Simulation summary

NaGaSTe in P-3m1, trigonal | r2SCAN+D3(BJ) | volume of the conventional unit cell 209.2 Å³ | number of atoms in the cell 8
BaSeO4 in I4_1/amd, tetragonal | mBEEF | volume of the conventional unit cell 433.4 Å³ | number of atoms in the cell 24
CsCu3O2 in P-3m1 | r2SCAN+rVV10 | volume of the conventional unit cell 120.9 Å³ | number of formula units Z 1
KIn2 in Imma, orthorhombic | SOGGA | volume of the conventional unit cell (Z = 4) 367.4 Å³ | volume per atom 30.62 Å³
TiV2O6 in P4_2/mnm, tetragonal | HSE06 hybrid DFT | volume of the conventional unit cell (18 atoms) 177.8 Å³
zinc-blende LiBr | r2SCAN+rVV10 | volume of the conventional unit cell 195.8 Å³ | number of atoms in the cell 8
δ-HfN | r2SCAN meta-GGA | volume of the conventional unit cell (8 atoms) 91.83 Å³ | volume per atom 11.48 Å³
UFeGa in P-62m, hexagonal | PET-OMat-S (machine-learned potential) | volume of the conventional unit cell (Z = 3) 147.8 Å³